DFT results

| formula | symmetry | theory | distance to the next valence band of its spin [eV] |
|---|---|---|---|
| Rb2ZnPdF6 | Fm-3m | r²SCAN | 0.52 |
| LaCrF6 | Fm-3m | r2SCAN+U | 0.00 |